[r2SCAN] NiPd₂Sc₃Sn₃ in P6̄2m (remark: metallic, and in good metals electrons carry most of the heat): K/μ = 1.97, longitudinal acoustic velocity = 5.06 km/s, S-wave velocity VS = 2.78 km/s, average sound speed v_avg = 3.10 km/s, TD = 348 K, minimum lattice thermal conductivity = 0.84 W/m-K
[r2SCAN] AgCa₆Ga₂ in P4₂/mnm (remark: metallic, and in good metals electrons carry most of the heat): K/μ = 1.56, longitudinal acoustic velocity = 4.31 km/s, S-wave velocity VS = 2.54 km/s, average sound speed v_avg = 2.81 km/s, TD = 271 K, minimum lattice thermal conductivity = 0.55 W/m-K